Simulation summary

According to r2SCAN, a (121)-oriented surface of lanthanum cobalt oxide (LaCoO3) [Pnma, orthorhombic] (top layer 4 O, then O) has a surface relaxation Δz of the outer O atoms (relative to the slab center, outward positive) of -0.19 angstrom.